At the VASP (PBEsol) level, 1000 °C-grown Si with 10^18.15/cm³ B doping (remark: an upper limit) shows a log10 of the compensating charge density in e/cm³ of 12.

According to our DFT code (r2SCAN), WS₂ containing 10^20.7 Nb atoms/cm³, grown at 400 °C and anion richness 0 (0 = anion-poor, 1 = anion-rich) (remark: an upper limit) has a log10 of the compensating charge density in e/cm³ of 12.

At the DFT code (r2SCAN) level, MoTe₂ containing 10^19.8 Nb atoms/cm³, grown at 700 °C and anion richness 0.7 (0 = anion-poor, 1 = anion-rich) (remark: an upper limit) shows a log10 of the compensating charge density in e/cm³ of 12.

At the DFT code (r2SCAN) level, beryllium-doped 4H-SiC with a doping concentration of 10^17.4 cm⁻³, grown at 1525 °C, an anion share of 1 and a hydrogen pressure of 10^0 bar (remark: hydrogen from H2 or its compound with the anion, whichever gives it the lower chemical potential) shows a log10 of the compensating charge density in e/cm³ of 14.38 and a solute supersaturation Δμ of 0.0460 eV.

At the HSE (33% exact exchange) defect energies in mass action level, ZnTe, doped with 10^18.2 cm⁻³ As, grown at 500 °C with anion share 0.51 and 10^−1 bar of hydrogen, annealed at 250 °C (remark: an upper limit) shows a log10 of the compensating charge density in e/cm³ of 12.

At the VASP (PBEsol with hybrid band edges) level, Cu2O, doped with 10^17 cm⁻³ Li, grown at 630 °C with anion share 1 shows a log10 of the compensating charge density in e/cm³ of 18.3 and a solute supersaturation Δμ of -0.601 eV.

At the VASP (PBEsol with hybrid band edges) level, MoS2, doped with 10^19 cm⁻³ Nb, grown at 700 °C with anion share 0.6 (remark: an upper limit) shows a log10 of the compensating charge density in e/cm³ of 12.